{"compound": "Al2Si2O7", "space_group": "P43212", "method": "r²SCAN", "total magnetic moment [μB/formula unit]": 0.00}
{"compound": "NaCl-type magnesium selenide", "method": "r²SCAN+rVV10", "magnetic moment per formula unit [μB]": 0.00}
{"compound": "orthorhombic YScAl", "space_group": "Cmcm", "method": "r²SCAN+rVV10", "net moment [μB/formula unit]": 0.00}
{"compound": "rhombohedral RbIn2NpBr6", "space_group": "R3", "method": "r²SCAN+U", "total magnetic moment [μB/formula unit]": 4.0}
{"compound": "monoclinic CuNi4O5", "space_group": "C2/m", "method": "r²SCAN+rVV10", "net moment [μB/formula unit]": 0.00}
{"compound": "Co4Zn3Ge3", "space_group": "C222", "method": "r²SCAN", "magnetic moment [μB per formula unit]": 1.10}
{"compound": "hexagonal ThPtSb", "space_group": "P-6m2", "method": "r²SCAN", "magnetic moment [μB/formula unit]": 0.00}
{"compound": "monoclinic La3FeAu", "space_group": "C2/m", "method": "GGA-PBEsol", "remark": "other calculations of this phase find no net moment", "magnetic moment [μB/formula unit]": 0.57}
{"compound": "monoclinic Ca2LaTaO6", "space_group": "Pc", "method": "r²SCAN", "net moment m per formula unit [Bohr magnetons]": 0.00}
{"compound": "Y2TlPb3", "space_group": "Amm2", "method": "r²SCAN", "total spin moment [μB per formula unit]": 0.00}
{"compound": "monoclinic CaNi2GaO6", "space_group": "C2/m", "method": "r²SCAN+rVV10", "remark": "the magnetic order is undecided", "total magnetic moment [μB/formula unit]": 1.0}
{"compound": "monoclinic Li6SbFe5O12", "space_group": "C2", "method": "PBE+U", "remark": "another spin order may be lower", "magnetic moment [μB/formula unit]": 4.99}
{"compound": "SrLaRh", "space_group": "P-3m1", "method": "GGA-PBE", "total magnetic moment [μB per formula unit]": 0.00}
{"compound": "Y2Te3", "space_group": "R-3m", "method": "r²SCAN+rVV10", "magnetic moment [μB/formula unit]": 0.00}
{"compound": "tetragonal NiPO4 (nickel(III) phosphate)", "space_group": "I41md", "method": "SCAN0", "remark": "another spin order may be lower", "net moment [μB/formula unit]": 1.00}
{"compound": "orthorhombic RuOsB2", "space_group": "Imm2", "method": "r²SCAN", "total spin moment [μB/formula unit]": 0.00}